[r2SCAN with HSE06 band edges] ZnBeSi2N4 in I-4, no. 82, Al atom occupying a Zn lattice site (Al_Zn): transition level above valence band (+1/0) = 4.71 eV, transition level below conduction band (+1/0) = 0.07 eV
[r2SCAN+rVV10 with HSE06 band edges] Hg(NO3)(OH) (mercury(II) hydroxide nitrate) in P2_1/c, no. 14, Eu atom occupying a Hg lattice site (Eu_Hg): transition level above valence band (+1/0) = 3.12 eV, transition level below conduction band (+1/0) = 0.66 eV, transition level above valence band (0/-1) = 3.25 eV